| Compound | Symmetry | System | Functional | Remark | Energy of formation [eV/atom] | experiment |
|---|---|---|---|---|---|---|
| Ti₆Si₂P | No. 189 | - | MS-PBEl | - | -0.84 | - |
| CuTl₂PSe₂ | No. 119 | - | DFT (PBEsol) | - | -0.06 | - |
| Hf₂ZrGeO₈ | No. 121 | - | r2SCAN meta-GGA | - | -3.29 | - |
| Ti₄CuGa₃ | No. 123 | - | r2SCAN meta-GGA | - | -0.42 | - |
| wurtzite mercury selenide | - | - | RPA@r²SCAN | - | -0.20 | HgSe (sphalerite, F-43m): formation enthalpy -58.6 kJ/mol, or -0.304 eV/atom |
| Nb₂WAl | No. 123 | - | RPA@r²SCAN | - | -0.12 | - |
| MgZn₂O₃ | No. 44 | - | r2SCAN meta-GGA | - | -2.04 | - |
| Lu₄SnC₂Sb | No. 187 | - | r2SCAN meta-GGA | - | -0.81 | - |
| V2CoB2 | P4/mbm | - | r2SCAN meta-GGA | - | -0.69 | - |
| TaNbO5 | Pm | - | LAK | doubtful: it includes the strain energy of another functional's geometry | -3.11 | - |
| Ag₂CuAuF₆ | No. 2 | - | r2SCAN meta-GGA | - | -1.32 | - |
| Nb3V3Ru2 | C2/m | 2 + 2 superlattice | DFT (PBEsol) | - | -0.19 | - |
| Cs5Am2S4ICl8 | Immm | - | r²SCAN+rVV10 | - | -1.93 | - |
| Sc₂Pt₉In | No. 123 | - | r2SCAN meta-GGA | - | -0.90 | - |
| Mg₄HgO₅ | No. 87 | - | DFT-LDA | - | -2.57 | - |
| C₅H₅N₉ | No. 2 | - | r²SCAN+rVV10 | - | 0.20 | - |
| In₄AlP₃As₂ | No. 44 | - | DFT (PBEsol) | - | -0.25 | - |
| Ba3AsN | P63/mmc | - | r²SCAN+rVV10 | - | -1.07 | - |
| AgGaP₂Se₆ | No. 61 | - | r²SCAN+rVV10 | - | -0.28 | - |
| Cs₄CdZnPb₂ | No. 12 | - | DFT-LDA | doubtful: it includes the strain energy of another functional's geometry | -0.16 | - |
| K₃BiF₆ | No. 14 | - | r2SCAN meta-GGA | - | -2.84 | - |
| HZO | No. 129 | - | LAK | doubtful: it includes the strain energy of another functional's geometry | -3.80 | - |
| CoNiAl₂ | No. 51 | - | r2SCAN meta-GGA | - | -0.62 | - |
| claudetite (arsenic trioxide) | - | - | vdW-DF3-opt2 | - | -1.30 | formation enthalpy -312.8 kcal/mol for As4O6 (monoclinic, 298 K) |